Formula	Case	Method	Lowest zone-center optical phonon frequency (negative if imaginary) [cm⁻¹]
half-Heusler GePdTi	(110) in-plane biaxial strain of -0.75%	PET-OMat-S (machine-learned potential)	202.6